Calculated properties

CoSn4 (Ccce) was studied in DFT-PBEsol, where its unit cell volume (20 atoms) equals 432.3 Å³. Ta2Ti2CN (Imm2) was studied in DFT (r2SCAN), where its unit cell volume equals 160.7 Å³, its number of formula units Z equals 2 and its volume per atom equals 13.39 Å³. Within hybrid DFT (HSE06), indium(I) bromide (InBr) (Cmcm) is found to have a unit cell volume (8 atoms) of 271.6 Å³ and a volume per atom of 33.95 Å³. Rb3Ta2AsS11 (Cc) was studied in B3LYP, where its unit cell volume equals 2063 Å³ and its number of formula units Z equals 4. Within LAK, layered lithium cobalt oxide is found to have a unit cell volume (hexagonal axes, Z = 3) of 98.64 Å³. LaRu2SiP (I4mm) was studied in AM05, where its unit cell volume (10 atoms) equals 167.9 Å³ and its volume per atom equals 16.79 Å³. Ca3SbP (Pnma) was studied in hybrid DFT (HSE06), where its unit cell volume equals 615.4 Å³, its number of atoms in the cell equals 20 and its volume per atom equals 30.77 Å³. CdMoN2 (P63/mmc) was studied in SevenNet-0 (machine-learned potential), where its unit cell volume equals 88.09 Å³, its number of formula units Z equals 2 and its volume per atom equals 11.01 Å³. PdNiPb (P4/nmm) was studied in SevenNet-0 (machine-learned potential), where its unit cell volume equals 105.7 Å³, its number of atoms in the cell equals 6 and its volume per atom equals 17.61 Å³. InAl3C3 (P-6m2) was studied in DFT-PBEsol, where its unit cell volume equals 94.64 Å³ and its number of formula units Z equals 1. Within PBE+D3(BJ), 3C-silicon carbide (F-43m) is found to have a unit cell volume (Z = 4) of 82.00 Å³. Within SevenNet-l3i5+D3(BJ) (machine-learned potential), Bi2TaVO8 (P2/c) is found to have a unit cell volume of 363.7 Å³ and a number of formula units Z of 2. Within HISS, K2Li2HfSe4 (C2/m) is found to have a unit cell volume (Z = 2) of 436.0 Å³ and a volume per atom of 24.22 Å³. L12 CrPt3 (Pm-3m) was studied in AM05, where its unit cell volume equals 57.24 Å³ and its number of formula units Z equals 1. lithium aluminum disulfide (LiAlS2) (R-3m) was studied in DFT (r2SCAN), where its unit cell volume (hexagonal axes) equals 190.8 Å³ and its number of atoms in the cell equals 12. Ba2AuZn4Al3 (P-4m2) was studied in DFT (r2SCAN), where its unit cell volume equals 225.7 Å³, its number of atoms in the cell equals 10 and its volume per atom equals 22.57 Å³.